Computed values

Formula  Space group  System  Method  Harmonic heat capacity CV at 298 K (r2SCAN) [J/(mol K)]  experimental value
B2 RhAl  -  -  r²SCAN, harmonic, at constant volume  44.2  -
Be2 N2 O1 Si1  Cmc21, orthorhombic  -  r²SCAN, harmonic, at constant volume  76.2  -
H2O  Pca21  -  r²SCAN+rVV10, harmonic, at constant volume  32.7  H2O (ice Ih, P63/mmc): heat capacity 38.1 J/(mol K) (273.15 K)
fluorite-type AuAl2  -  element: Al  r²SCAN, harmonic, at constant volume  68.4  -
LaErAl4  P6/mmm  -  r²SCAN, harmonic, at constant volume  137.4  -
CsCl-type YTl  Pm-3m  -  r²SCAN, harmonic, at constant volume  49.0  -
H2 Li2 Pt1  Immm, orthorhombic  -  r²SCAN, harmonic, at constant volume  81.5  -
Ag1 Na1 Te4 Tm2  C2/m, monoclinic  element: Ag  r²SCAN, harmonic, at constant volume  196.0  -
BaRu2Sb2  I4/mmm  element: Sb  r²SCAN+rVV10, harmonic, at constant volume  118.5  -
LiOH  I41/acd  -  r²SCAN, harmonic, at constant volume  45.0  LiOH (P4/nmm): heat capacity 49.6 J/(mol K) (298 K)
ordered Na0.5Li1.5SO4  P-3, trigonal  -  r²SCAN, harmonic, at constant volume  116.9  -
BaIn2Al2  I4/mmm  -  r²SCAN, harmonic, at constant volume  118.5  -
Br6 Cs2 Ir1 K1  Fm-3m, cubic  element: Cs  r²SCAN, harmonic, at constant volume  243  -
double perovskite Ba2YSbO6  Fm-3m, cubic  -  r²SCAN, harmonic, at constant volume  204  -
Nb1 Sn1 Ta1  Cmcm, orthorhombic  element: Sn  r²SCAN, harmonic, at constant volume  71.4  -
Li1 Mo1 O2  P-1, triclinic  -  r²SCAN, harmonic, at constant volume  73.6  -
Au1 Lu1 Si1  P-6m2, hexagonal  -  r²SCAN, harmonic, at constant volume  70.2  -
Co4 Pa3 Sn4 Th1  P-43m, cubic  -  r²SCAN, harmonic, at constant volume  290  -
Er1 H3 Ni1  Pm-3m, cubic  -  r²SCAN, harmonic, at constant volume  70.5  -
Cl3 O1 W1  P-1, triclinic  -  r²SCAN+rVV10, harmonic, at constant volume  107.0  -
B2 O3  Cc, monoclinic  -  r²SCAN+rVV10, harmonic, at constant volume  61.5  B2 O3 (phase not stated): heat capacity 62 J/(mol K) (298 K, crystalline)
rock-salt MgS  -  -  r²SCAN+rVV10, harmonic, at constant volume  44.8  heat capacity 46 J/(mol K) (298 K)
orthorhombic BeSiN2  Pna21, orthorhombic  element: Be  r²SCAN, harmonic, at constant volume  50.0  -
LiPtH2  P4/mmm  -  r²SCAN, harmonic, at constant volume  64.0  -